Calculated properties

We ran AM05 on Zr₂Fe₂In (space group P4/mbm) (remark: another spin order may be lower) and found that its magnetic moment per formula unit is 2.63 μB.
We ran r2SCAN on Th3N4 (space group R-3m) and found that its magnetic moment per formula unit is 0.00 μB.
When Ra₃GeO (space group Pnma) is calculated with r2SCAN+rVV10, the magnetic moment per formula unit is 0.00 μB.
When ReTeS (space group F-43m) is calculated with r2SCAN+rVV10, the magnetic moment per formula unit is 0.00 μB.
When Hf₂MnIr (space group Fm-3m) is calculated with r2SCAN, the magnetic moment per formula unit is 0.00 μB.
We ran PBE+U on Sr4Fe6O13 (space group Fmm2) and found that its magnetic moment per formula unit is 0.00 μB.
We ran r2SCAN+rVV10 on TlYTe₂ (space group R-3m) and found that its magnetic moment per formula unit is 0.00 μB.
When CaAl₂H₂ (space group P6/mmm) is calculated with r2SCAN, the magnetic moment per formula unit is 0.00 μB.
When LuMn2Ge2 (space group I4/mmm) is calculated with PBEsol+SOC (remark: other calculations of this phase find no net moment), the magnetic moment per formula unit is 4.51 μB.
When iridium diboride (space group P6₃/mmc) is calculated with r2SCAN, the magnetic moment per formula unit is 0.00 μB.
We ran r2SCAN+rVV10 on KSbTe (space group P4/nmm) and found that its magnetic moment per formula unit is 0.00 μB.
We ran r2SCAN on Sc2O (space group Fd-3m) and found that its magnetic moment per formula unit is 0.00 μB.